Computed values

cubic Rh₂HfSc in Fm3̄m
functional: HSE
remark: doubtful: this method may have relaxed the cell to another structure than the given one
volume of the conventional unit cell: 270.6 Å³
number of formula units Z: 4